{"compound": "Al₂₂As₁₃NaTe₁₄", "space_group": "F-43m", "method": "HSE06", "unit cell volume (Z = 4) [Å³]": 5364, "volume per atom [Å³]": 26.82}
{"compound": "Hg₆Se₅Te", "space_group": "P3m1", "method": "r2SCAN", "unit cell volume [Å³]": 366.7, "number of formula units Z": 1, "volume per atom [Å³]": 30.56}
{"compound": "Ba₂In₂MnO₆", "space_group": "R-3m", "method": "PBEsol", "unit cell volume (hexagonal axes) [Å³]": 542.4, "number of formula units Z": 3, "volume per atom [Å³]": 16.44}
{"compound": "Cu₂GeS₂Te", "space_group": "Imm2", "method": "PBEsol", "unit cell volume [Å³]": 244.3, "number of atoms in the cell": 12}